Calculated properties

[r2SCAN meta-GGA] Nb₃Fe₂CoC (space group Fd-3m): cell volume V = 1521 Å³, number of formula units Z = 16, volume per atom = 13.58 Å³
[MACE-MPA-0 (machine-learned potential)] GeSc₂Te₄ (space group I-4m2): cell volume V = 414.7 Å³, number of formula units Z = 2